{"formula": "intermetallic CrNi₁₄Ga", "sg": "P4/mmm, no. 123", "xc": "r²SCAN", "worst-axis resistivity scaling figure of merit ρ_0 × λ [×10⁻¹⁶ Ω m²]": 13.7, "degree of transport spin polarisation [%]": 20}
{"formula": "intermetallic V₃WRu₂", "sg": "P4/mmm, no. 123", "xc": "r²SCAN", "log-log slope of magnetic moment versus volume": 6.73, "B [GPa]": 261}
{"formula": "magnesium zinc cadmium telluride (MgZnCd₂Te₄)", "sg": "Cm, no. 8", "case": "+3% biaxial strain parallel to (010)", "xc": "GW (G₀W₀@r2SCAN)", "calculated lowest direct band-gap energy E_dir [eV]": 1.883}
{"formula": "intermetallic YNi₉Zn₂", "sg": "R3̄m, no. 166", "xc": "r²SCAN", "saturation magnetisation μ_0M_s [T]": 0.28, "electron spin polarisation at ε_F [%]": -55}
{"formula": "cesium silver aluminum chloride (CsAgAl₂Cl₈)", "sg": "P3̄, no. 147", "xc": "HSE", "calculated band-gap energy [eV]": 5.4}
{"formula": "titanium indium germanide (TiIn₂Ge)", "sg": "P2₁/c, no. 14", "xc": "r²SCAN", "volume per atom [Å3/atom]": 22}
{"formula": "La2ZnRhO6", "sg": "R-3", "xc": "HSE", "calculated band-gap energy [eV]": 1.4}
{"formula": "CsRbMgCrH₆", "sg": "P3m1, no. 156", "case": "ferromagnetic order", "xc": "HSE", "net spin moment [μ_B/atom]": 0.2}
{"formula": "intermetallic Sc₂Pd₂In", "sg": "P4/mbm, no. 127", "case": "(201) face, terminated by Pd over Sc", "xc": "r²SCAN", "perpendicular relaxation of the outermost palladium atoms away from the slab's central plane [Å]": -0.21}
{"formula": "C₁₁H₁₄N₂O₇S", "sg": "P2₁, no. 4", "xc": "r2SCAN+rVV10", "volume per atom [Å3/atom]": 9}
{"formula": "yttrium rhodium silicide (Y₂RhSi₃)", "sg": "P6₃/mmc, no. 194", "case": "(101̄1) face, terminated by 3 Si over Rh and 4 Y", "xc": "r²SCAN", "direction-averaged surface stress (tensile positive) [N/m]": 1.0}
{"formula": "aluminum boride (AlB₂)", "sg": "P6/mmm, no. 191", "xc": "r²SCAN", "maximum phonon energy [meV]": 130}
{"formula": "tungsten molybdenum carbide (W₄Mo₂C₃)", "sg": "Cm, no. 8", "case": "neutral Mo-on-W antisite (site 3 of 3), 27-atom supercell", "xc": "r2SCAN+SOC", "average DOS within approximately ±0.4 eV of the Fermi level [states/eV per atom]": 0.555}
{"formula": "Rh2SnAs", "sg": "P21/c", "xc": "r²SCAN", "net spin moment [μ_B/atom]": 0.0}
{"formula": "YScCSe", "sg": "P6₃mc, no. 186", "xc": "GGA-PBEsol", "elastic stiffness coefficient c33 [GPa]": 231.1, "elastic stiffness coefficient c44 [GPa]": 82.47, "Voigt-Reuss-Hill Poisson ratio ν_VRH": 0.226, "aggregate compressional wave velocity V_P [km s⁻¹]": 6.386, "aggregate shear-wave velocity V_S [km s⁻¹]": 3.798, "elastic-constant Debye temperature T_D [K]": 480.0}
{"formula": "Li₄SeO₅", "sg": "C2/c, no. 15", "case": "Fe substituting for Li, on the 8f position with (x, y, z) = (0.2, 0.34, 0.15)", "xc": "DD-RSH-CAM", "(2+/+) level relative to the valence band maximum [eV]": 3.90, "(2+/+) level's depth below the conduction band minimum [eV]": 3.60, "(+/0) level relative to the valence band maximum [eV]": 5.53, "(+/0) level's depth below the conduction band minimum [eV]": 1.96}
{"formula": "strontium aluminum hafnium oxide (Sr₃Al₂HfO₉)", "sg": "P3̄m1, no. 164", "xc": "r²SCAN", "magnitude of e²qQ/h at the Hf site [MHz]": 433, "maximum hafnium nuclear quadrupole resonance (NQR) frequency [MHz]": 92.7}
{"formula": "intermetallic Sc₅Cu₄Ag", "sg": "P4/mmm, no. 123", "xc": "r²SCAN", "average partial charge on scandium by Bader partitioning [e]": 1.50, "average partial charge on copper by Bader partitioning [e]": -1.52, "average partial charge on silver by Bader partitioning [e]": -1.42}
{"formula": "NiTe₂–WSSe monolayer (S side down) interface", "xc": "r2SCAN+rVV10", "unrelaxed separation energy per unit area [J m-2]": 0.294, "equilibrium interlayer distance d_eq [Å]": 3.455, "WF of the contact [eV]": 4.656, "ΔE_vac on adding the sheet [eV]": -0.667}
{"formula": "intermetallic Hf₃TaRu₂", "sg": "P4/mmm, no. 123", "xc": "r²SCAN", "electronic density of states at the Fermi level N(E_F) [per eV per atom]": 0.65}
{"formula": "Pt₂B(0001) grown on SrAs(101̄0)", "xc": "r2SCAN+rVV10", "remark": "this method failed a lab check: work of separation", "work of separation [J m-2]": 2.33}
{"formula": "Hg3BeS4", "sg": "I-42m", "xc": "r2SCAN with spin–orbit coupling", "remark": "The undoped crystal's own electrons and holes change the coefficient by 10 μV/K or more up to 10¹⁸ per cm³ at 900 K, and the second set's often at heavier doping and lower temperature too. Those values hang on the gap, and on giving electrons and holes the same relaxation time. r2SCAN usually makes a gap too narrow. HSE06 gives these bands a gap of 1.38 eV", "intrinsic carrier concentration at 600 K [cm⁻³]": 1.1e+16, "intrinsic carrier concentration at 900 K [cm⁻³]": 3.2e+17}
{"formula": "platinum silicide (Pt₃Si)", "sg": "Pm3̄m, no. 221", "xc": "MACE-MPA-0 (machine-learned potential)", "lowest ω_opt(Γ) (< 0 if imaginary) [cm⁻¹]": -113.7}
{"formula": "SnS2", "sg": "I-42d", "xc": "HSE", "m_h* (harmonic average over directions) [mₑ]": 0.764}
{"formula": "plutonium chloride (PuCl₃)", "sg": "P6₃/m, no. 176", "case": "+1.5% biaxial strain parallel to (0001)", "xc": "GGA-PBEsol", "a-axis length [Å]": 7.397, "c-axis length [Å]": 4.101, "crystal density [g/cm3]": 5.989, "average nearest-neighbor distance [Å]": 2.826, "shortest center-to-vertex distance in the Pu coordination polyhedron [Å]": 2.826, "longest Pu bond length in the first coordination shell [Å]": 2.915, "measured": "unstrained PuCl3 (hexagonal, P63/m): a = 7.394, c = 4.243 Å, density 5.71 g/cm³ (298 K)"}
{"formula": "CaAu5", "sg": "F-43m", "xc": "PBEsol with spin–orbit coupling", "TCR at 300 K [% per K]": 0.34, "ρ(77 K) [μΩ-cm]": 7.1, "electrical resistivity ρ at 300 K of a 8 nm wire oriented along the most favourable of the three axes [μΩ-cm]": 52, "current-weighted MFP at 300 K [nm]": 6.9, "τ_Drude (300 K) [fs]": 8.9, "carrier thermal conductivity at 300 K according to the Wiedemann–Franz law [W/(m·K)]": 24}
{"formula": "intermetallic LaZnSn", "sg": "P6̄m2, no. 187", "xc": "r²SCAN", "crystal density [g/cm3]": 6.78}
{"formula": "intermetallic FeNi₂Al₃", "sg": "P4/mmm, no. 123", "xc": "r²SCAN", "remark": "metallic, and in good metals electrons carry most of the heat", "B/G ratio": 1.57, "v_l [km s⁻¹]": 6.99, "shear-wave speed c_s [km s⁻¹]": 4.10, "Debye velocity [km s⁻¹]": 4.55, "Debye temperature [K]": 595, "minimum lattice thermal conductivity κ_min [W/(m·K)]": 1.6}
{"formula": "calcium rhenium silicide (CaRe₆Si₄)", "sg": "P6̄m2, no. 187", "xc": "r²SCAN", "net spin moment [μ_B/atom]": 0.0}
{"formula": "PuRh3", "sg": "Pm-3m", "xc": "r²SCAN", "net spin moment [μ_B/atom]": 0.0}
{"formula": "a-Al₄₀O₆₀", "case": "Bi substituting for Al, average over sites, Fermi level at the valence band maximum, referenced to rhombohedral Bi and face-centred cubic Al", "xc": "r²SCAN", "remark": "the same calculation in HSE06 failed its lab check; a learned potential made the glass", "defect formation energy E_f in the +2 charge state [eV]": 5.58, "defect formation energy E_f in the +1 charge state [eV]": 5.53, "defect formation energy E_f in the 0 charge state [eV]": 5.74, "defect formation energy E_f in the -1 charge state [eV]": 9.75}
{"formula": "MgInPuCl6", "sg": "P-31c", "xc": "r2SCAN+U", "magnitude of e²qQ/h at the In site [MHz]": 17.6, "maximum indium nuclear quadrupole resonance (NQR) frequency [MHz]": 2.91, "principal component of the electric field gradient at the chlorine site [×10²¹ V/m²]": -5.04, "chlorine electric field gradient (EFG) asymmetry parameter": 0.15, "magnitude of e²qQ/h at the Cl site [MHz]": 9.95, "maximum chlorine nuclear quadrupole resonance (NQR) frequency [MHz]": 4.99}